DFT results

* monoclinic Cs6Br3ClF2 [No. 12]: r²SCAN+rVV10 electron effective mass 0.40 m₀
* monoclinic Na2CuV2O4F6·2H2O [No. 14]: HSE06 computed energy band gap 4.0 eV
* Li2AgSb [F-43m]: HSE06 computed energy band gap 0.8 eV
* tetragonal ordered KLiSe0.5Te0.5 [No. 99], -2.4% uniaxial strain along [110]: HISS lowest ω_opt(Γ) (< 0 if imaginary) 80.06 cm⁻¹